{"compound": "AsSbSe3", "space_group": "P21/m, monoclinic", "method": "r2SCAN with spin–orbit coupling", "remark": "The undoped crystal's own electrons and holes change the coefficient by 10 μV/K or more up to 10¹⁹ per cm³ at 600 K and up to 10²⁰ at 900 K, and the second set's often at heavier doping and lower temperature too. Those values, of which some even have their sign reversed, hang on the gap, and on giving electrons and holes the same relaxation time. r2SCAN usually makes a gap too narrow. HSE06 gives these bands a gap of 0.54 eV", "σ/τ (undoped, best-conducting axis, 300 K) [×10¹⁸ per Ω m s]": 0.0079, "σ/τ (undoped, best-conducting axis, 600 K) [×10¹⁸ per Ω m s]": 0.52, "σ/τ (undoped, best-conducting axis, 900 K) [×10¹⁸ per Ω m s]": 2.7, "second-largest principal value of intrinsic σ/τ at room temperature [×10¹⁸ per Ω m s]": 0.0037, "second-largest principal value of intrinsic σ/τ at 600 K [×10¹⁸ per Ω m s]": 0.24, "second-largest principal value of intrinsic σ/τ at 900 K [×10¹⁸ per Ω m s]": 1.3}
{"compound": "ErS2Tl", "space_group": "R-3m, rhombohedral", "method": "r2SCAN with spin–orbit coupling", "intrinsic a-axis conductivity normalised by the relaxation time τ at 900 K [×10¹⁸ per Ω m s]": 0.00046, "undoped electrical conductivity over relaxation time along the c axis at 900 K [×10¹⁸ per Ω m s]": 0.0010}
{"compound": "Ag2SiTe3", "space_group": "Cmc21, orthorhombic", "method": "r2SCAN with spin–orbit coupling", "remark": "The undoped crystal's own electrons and holes change the coefficient by 10 μV/K or more up to 10¹⁹ per cm³ at 900 K, and the second set's often at heavier doping and lower temperature too. Those values hang on the gap, and on giving electrons and holes the same relaxation time. r2SCAN usually makes a gap too narrow. HSE06 gives these bands a gap of 1.12 eV", "intrinsic σ/τ at 600 K [×10¹⁸ per Ω m s]": 0.0028, "intrinsic σ/τ at 900 K [×10¹⁸ per Ω m s]": 0.069}
{"compound": "beta-CuI", "space_group": "P63mc, hexagonal", "method": "r2SCAN with spin–orbit coupling", "intrinsic a-axis conductivity normalised by the relaxation time τ at 900 K [×10¹⁸ per Ω m s]": 0.00017, "undoped electrical conductivity over relaxation time along the c axis at 900 K [×10¹⁸ per Ω m s]": 0.00019}